Calculated properties

Formula, Space group, System, Theory, Remark, Work function [eV]
Sn3CoFe2(041), "Cmmm, No. 65", -, DFT (r2SCAN), -, 4.30
Sc2Co3Al, -, "(10-10) film, about 9 Å thick (on the ordered crystal's own axes)", GAM, doubtful, 3.31